formula	symmetry	system	theory	remark	average in-plane stress (tensile positive) [GPa]
bixbyite In2O3	Ia-3	+2.4% biaxial strain in the (001) plane, other dimensions held	r2SCAN meta-GGA	-	8.164
In2AlN2As	P3m1	-1% biaxial strain in the (0001) plane	r2SCAN meta-GGA	-	-1.818
Mn2Fe3Ni2	I4mm	-3% biaxial strain in the (110) plane	DFT (PBEsol)	doubtful	-9.917